Simulation summary

We ran GGA-PBEsol on cubic ordered Al0.25In0.75N in P-43m and found that its average linear thermal expansion coefficient at 300 K is 3.763 ppm/K, its Grüneisen parameter at 300 K is 0.772, its heat capacity Cp at 300 K is 37.36 J/(mol K) and its entropy at 298.15 K is 39.26 J/(mol K).